Simulation summary

With r²SCAN, we obtain for AgCu$_3$ (P4/nmm) a ρ$_{calc}$ of 9.59 g cm⁻³, an energy relative to competing phases of 57 meV atom⁻¹, a cohesive energy per atom of 3.58 eV/atom and an electronic DOS g(E$_F$) of 0.29 per eV per atom.